compound  symmetry  functional  result
orthorhombic Sb2O3  Pccn, #56  PBEsol  cell volume 323.6 Å³; number of atoms in the cell 20; volume per atom 16.18 Å³
monoclinic Li2PbGeS3Se  Cc, #9  HSE06  cell volume (Z = 4) 699.6 Å³
CaF2  Fm-3m  PET-MAD-S 1.6 (machine-learned potential)  unit cell volume 162.0 Å³; number of atoms in the cell 12
rhombohedral Na2InBiBr6  R3, #146  PET-OMat-S (machine-learned potential)  cell volume (hexagonal axes) 1065 Å³; number of atoms in the cell 30; volume per atom 35.50 Å³
orthorhombic LaY2Zn6Al6  Fmmm, #69  r2SCAN  volume of the conventional unit cell 1121 Å³; number of formula units Z 4
triclinic Ta3Au3Zn3Al2Ga  P-1, #2  PBEsol  conventional cell volume 375.8 Å³; number of atoms in the cell 24; volume per atom 15.66 Å³
CdZr2Mo  P4/mmm  LDA  unit cell volume 75.68 Å³; number of atoms in the cell 4
rhombohedral AuSn2  R-3m, #166  PET-OMat-S (machine-learned potential)  unit-cell volume (hexagonal axes, Z = 3) 234.5 Å³